Simulation summary

Within r2SCAN+rVV10, PdCd (P4/mmm) is found to have a unit cell volume (2 atoms) of 33.34 Å³ and a volume per atom of 16.67 Å³.